{"formula": "hexagonal Ir2B", "sg": "P6_3/mmc", "xc": "r2SCAN", "unit cell volume (Z = 2) [Å³]": 71.04, "volume per atom [Å³]": 11.84}
{"formula": "Pd6GeBi", "sg": "R-3m", "xc": "MACE-MPA-0 (machine-learned potential)", "conventional cell volume (hexagonal axes, Z = 3) [Å³]": 400.6, "volume per atom [Å³]": 16.69}
{"formula": "tetragonal CoO2", "sg": "I-42d", "xc": "r2SCAN+U", "unit cell volume [Å³]": 229.7, "number of formula units Z": 4}
{"formula": "orthorhombic ordered AgTiSi0.5Ge0.5", "sg": "Pmn2_1", "xc": "PET-OMat-S (machine-learned potential)", "unit cell volume (12 atoms) [Å³]": 197.5}
{"formula": "orthorhombic Ta2Se5", "sg": "Cmmm", "xc": "r2SCAN", "unit cell volume [Å³]": 398.4, "number of atoms in the cell": 14}
{"formula": "V8SeS3", "sg": "I4mm", "xc": "rVV10", "unit cell volume [Å³]": 366.0, "number of formula units Z": 2}
{"formula": "tetragonal Mg15Ni2", "sg": "I4/mmm", "xc": "r2SCAN", "unit cell volume [Å³]": 706.2, "number of atoms in the cell": 34}
{"formula": "orthorhombic Nb", "sg": "Fddd", "xc": "HISS", "conventional cell volume (8 atoms) [Å³]": 145.7, "volume per atom [Å³]": 18.21}
{"formula": "orthorhombic GeSn6C", "sg": "Amm2", "xc": "PET-MAD-S 1.6 (machine-learned potential)", "cell volume [Å³]": 449.6, "number of atoms in the cell": 16, "volume per atom [Å³]": 28.10}
{"formula": "rhombohedral Mg3Cu3Ge", "sg": "R-3m", "xc": "PET-MAD-S 1.6 (machine-learned potential)", "volume of the conventional unit cell (hexagonal axes) [Å³]": 342.1, "number of atoms in the cell": 21}
{"formula": "rhombohedral HfSSe", "sg": "R3m", "xc": "rev-vdW-DF2", "volume of the conventional unit cell (hexagonal axes, 9 atoms) [Å³]": 209.5}
{"formula": "orthorhombic Zr5O2N4I4", "sg": "Pmm2", "xc": "r2SCAN+rVV10", "unit cell volume [Å³]": 321.4, "number of formula units Z": 1, "volume per atom [Å³]": 21.43}